crystal	symmetry	method	result
Se7TeW4	P3m1	PBE+D3(BJ)	unit-cell volume 244.5 Å³; number of formula units Z 1
As2GaIn4P3	R3m	N12	unit-cell volume (hexagonal axes) 752.8 Å³; number of formula units Z 3; volume per atom 25.09 Å³
Li5Mn3P4 (lithium manganese phosphide)	Pban	r2SCAN	unit-cell volume (24 atoms) 389.5 Å³
Mn2Mo3O8	P63mc	r2SCAN	unit-cell volume (26 atoms) 296.4 Å³; volume per atom 11.40 Å³
N8PbSi5	R-3m	PBEsol	unit-cell volume (hexagonal axes) 395.2 Å³; number of atoms in the cell 42
intermetallic Fe2CoCu	Pmmm	PBE	unit-cell volume (4 atoms) 46.76 Å³
ordered ZnAs0.25P1.75	P1	r2SCAN	unit-cell volume (12 atoms) 240.2 Å³
intermetallic TiV5Mo2	I4/mmm	HSE06	unit-cell volume 224.4 Å³; number of atoms in the cell 16
CoGeNi2Si2	Pm	PET-OMat-S (machine-learned potential)	unit-cell volume 144.6 Å³; number of atoms in the cell 12
MgSnAs2	P-4m2	r2SCAN	unit-cell volume (4 atoms) 110.1 Å³; volume per atom 27.53 Å³
zinc antimonate	P-31m	r2SCAN	unit-cell volume 104.7 Å³; number of atoms in the cell 9
Cd2ZnSe3	P3m1	MACE-MPA-0 (machine-learned potential)	unit-cell volume 167.8 Å³; number of formula units Z 1
MgPb3Sn2Se6	P3m1	PBEsol	unit-cell volume (Z = 1) 316.8 Å³
KAlSi (potassium aluminum silicide)	P-6m2	r2SCAN	unit-cell volume (Z = 1) 85.09 Å³
CsPbBrCl2	P4/mbm	r2SCAN+rVV10	unit-cell volume (Z = 2) 357.8 Å³
Hf3SSe7Zr	Cm	PBE+D3(BJ)	unit-cell volume (24 atoms) 575.0 Å³; volume per atom 23.96 Å³